Simulation summary

Compound & Symmetry & Functional & Result \\
\hline
Ag5Ti3Li2 & #129 & DFT (PBEsol) & total magnetic moment 0.00 μB/formula unit \\
SnNi2As & #187 & r2SCAN meta-GGA & net magnetic moment 0.00 μB per formula unit \\
ZrLiCl4 & #10 & HSE06+D3 & M_tot per f.u. 0.00 μ_B \\
Be2B6O11 & #2 & DFT (PBEsol) & magnetic moment 0.00 μB per formula unit \\